Simulation summary

Formula & Space group & Functional & Remark & Result \\
\hline
B2 AgMg & Pm-3m, #221 & PW91 & - & volume of the conventional unit cell 36.73 Å³; number of formula units Z 1 \\
ordered Au$_2$I$_{2.5}$Br$_{0.5}$ & P1, #1 & r2SCAN+rVV10 & - & unit cell volume (10 atoms) 337.7 Å³ \\
galenobismutite (Bi$_2$PbS$_4$) & - & r2SCAN meta-GGA & - & conventional cell volume 730.5 Å³; number of atoms in the cell 28 \\
Cu$_2$Co & P-3m1, #164 & DFT (PBE) & - & cell volume (3 atoms) 34.84 Å³ \\
RuNaO$_2$ & C2/m, #12 & r2SCAN meta-GGA & - & volume of the conventional unit cell 86.08 Å³; number of atoms in the cell 8 \\
CoMnSr$_2$O$_6$ & P4/mmm, #123 & PET-OMat-S (machine-learned potential) & - & conventional cell volume 116.3 Å³; number of formula units Z 1; volume per atom 11.63 Å³ \\
CuAgCs$_2$Br$_3$Cl$_3$ & Fmm2, #42 & SevenNet-l3i5 (machine-learned potential) & - & volume of the conventional unit cell (40 atoms) 1276 Å³; volume per atom 31.89 Å³ \\
TaScCo$_2$N$_4$ & P-3m1, #164 & r2SCAN+rVV10 & - & unit cell volume 86.96 Å³; number of atoms in the cell 8 \\
Ga$_2$In$_2$PAs$_3$ & Pmm2, #25 & DFT-LDA & - & unit cell volume 193.2 Å³; number of atoms in the cell 8 \\
NbTaHfN$_3$ & P3m1, #156 & DFT (PBEsol) & - & cell volume (6 atoms) 64.54 Å³ \\
Ni5Al6O14 & P-1 & r2SCAN meta-GGA & - & unit-cell volume 462.5 Å³; number of atoms in the cell 50; volume per atom 9.250 Å³ \\
Al$_2$InAs$_3$ & Imm2, #44 & GFN1-xTB (tight binding) & - & conventional cell volume 273.8 Å³; number of formula units Z 2 \\
ε-iron monosilicide & P2$_1$3, #198 & DFT (PBEsol) & - & unit cell volume 86.03 Å³; number of formula units Z 4; volume per atom 10.75 Å³ \\
HgAg$_2$GeS$_2$Se$_2$ & Fmm2, #42 & DFT (PBEsol) & - & conventional cell volume 771.5 Å³; number of formula units Z 4 \\
Pt$_4$Yb$_3$ & R-3, #148 & r2SCAN meta-GGA & - & conventional cell volume (hexagonal axes, 42 atoms) 836.6 Å³ \\
AlInN$_2$ & P4/mmm, #123 & DFT (PBEsol) & - & unit-cell volume 42.86 Å³; number of formula units Z 1 \\
ThAlRbSe$_4$ & P2$_1$/m, #11 & r2SCAN+rVV10 & - & volume of the unit cell (Z = 2) 414.4 Å³; volume per atom 29.60 Å³ \\
AlAuFeTa & F-43m, #216 & mBEEF & not the ground state & volume of the conventional unit cell (Z = 4) 240.1 Å³ \\
MgBe$_3$S$_2$Se$_2$ & R3m, #160 & SevenNet-l3i5 (machine-learned potential) & - & volume of the unit cell (hexagonal axes) 430.9 Å³; number of atoms in the cell 24 \\
Mo$_2$TiZrGe$_2$ & Pmn2$_1$, #31 & DFT (PBEsol) & - & volume of the conventional unit cell 195.7 Å³; number of formula units Z 2 \\
CuPd$_2$Y$_3$ & P2$_1$/m, #11 & r2SCAN meta-GGA & - & unit cell volume 265.2 Å³; number of atoms in the cell 12; volume per atom 22.10 Å³ \\
arsenopyrite-type iridium pernitride & - & PET-MAD-S 1.6 (machine-learned potential) & - & volume of the conventional unit cell 110.2 Å³; number of atoms in the cell 12 \\
tin carbide & R3m, #160 & PET-OMAD-S (machine-learned potential) & - & unit cell volume (hexagonal axes) 2773 Å³; number of atoms in the cell 174 \\
PtZrSi & Pnma, #62 & DFT (PBEsol) & - & volume of the conventional unit cell 192.8 Å³; number of atoms in the cell 12 \\